DFT results

| compound | space group | functional | bulk modulus K under hydrostatic loading [GPa] |
|---|---|---|---|
| Mg(N3)2 | Ama2 | r2SCAN, under hydrostatic pressure | 1 |